Simulation summary

Ga$_4$Mo$_2$Dy (space group I4/mmm, no. 139) by r2SCAN meta-GGA -> unit-cell volume 234.2 Å³, number of formula units Z 2
Al$_2$Mg$_6$Sr (space group P4/mmm, no. 123) by HSE06 hybrid DFT -> unit-cell volume 219.9 Å³, number of formula units Z 1
NiPd$_3$Co$_2$ (space group P1, no. 1) by EAM (force field) -> unit-cell volume (6 atoms) 79.12 Å³
AlGa$_2$Ni$_2$ (space group P$\bar{3}$m1, no. 164) by GGA-PBEsol -> unit-cell volume (5 atoms) 67.20 Å³, volume per atom 13.44 Å³
CoSr$_2$O$_2$Cl$_2$ (space group I4/mmm, no. 139) by r2SCAN+U -> unit-cell volume (14 atoms) 250.5 Å³
ordered ScAl$_{0.5}$In$_{1.5}$Te$_4$ (space group C2/m, no. 12) by r2SCAN meta-GGA -> unit-cell volume (28 atoms) 918.1 Å³
Zn$_4$PbSeTe$_4$ (space group I4/mmm, no. 139) by PET-MAD-S 1.6 (machine-learned potential) -> unit-cell volume 497.1 Å³, number of atoms in the cell 20
Ti$_4$NaSiN$_3$ (space group Cmcm, no. 63) by r2SCAN meta-GGA -> unit-cell volume (Z = 4) 480.2 Å³
In$_8$CuAgNi$_2$ (space group P422, no. 89) by HSE06 hybrid DFT -> unit-cell volume 239.6 Å³, number of formula units Z 1
CdPbP2 (space group P-4m2) by SevenNet-l3i5 (machine-learned potential) -> unit-cell volume (4 atoms) 113.7 Å³
ZnAgPd$_2$ (space group P4/mmm, no. 123) by MACE-MPA-0 (machine-learned potential) -> unit-cell volume (4 atoms) 62.37 Å³
palladium(II) chloride (space group C2/m, no. 12) by r2SCAN+rVV10 -> unit-cell volume 136.8 Å³, number of atoms in the cell 6